Computed values

1. SrAl2 (Fd-3m), constrained to the LaAl2 lattice: vdW-DF2 electronic density of states near the Fermi level (within about 0.2 eV) 0.468 states/eV per atom
2. Na3Li(SO4)2 (P-3m1): r2SCAN, of the electrons alone, at long wavelengths linear birefringence 0.008, refractive index 1.533
3. MnGeF8 (Imm2): r2SCAN+U formation energy per atom -2.47 eV per atom
4. RuSi (P213), constrained to the FeSi lattice: DFT (PBEsol) calculated lowest direct bandgap 0.271 eV
5. Rb2Mg(TeO3)2 (R-3m): HSE06 hybrid DFT calculated minimum direct band gap 5.15 eV
6. Li4Ba (I4/mmm): DFT (PBE) density 1.79 g/cm^3, formation energy with respect to competing phases 44 meV per atom, E_coh per atom 1.62 eV per atom, electronic DOS g(E_F) 0.59 per eV per atom
7. YSc5N6 (P2/m), neutral Sc-site vacancy (site 1 of 3), supercell size: 24 atoms: r2SCAN meta-GGA (remark: doubtful: the moment doesn't fit the electron count, so bands are partly filled on this k-mesh) total spin moment per cell 1.734 μB, largest atomic spin magnetic moment 0.178 μB
8. Hf3Ge2SiN8 (C2/m): SevenNet-l3i5 (machine-learned potential) Debye temperature derived from elastic moduli 425.7 K